r²SCAN predicts that NbRu₂Zn (space group Fm3̄m) has a real part of the dielectric constant at a wavelength of 633 nm of 20 and an imaginary dielectric function ε2(633 nm) of 26.
r²SCAN gives RuAgSn4 (space group I4/mcm) a real part of the dielectric constant at a wavelength of 633 nm of 14 and an imaginary dielectric function ε2(633 nm) of 26.
r²SCAN gives IrNi₂Sc (space group P4/mmm) a real part of the dielectric constant at a wavelength of 633 nm of 6.4 and an imaginary dielectric function ε2(633 nm) of 27.
r²SCAN predicts that In₃Rh₃Sn (space group R3̄m) has a real part of the dielectric constant at a wavelength of 633 nm of -3.4 and an imaginary dielectric function ε2(633 nm) of 13.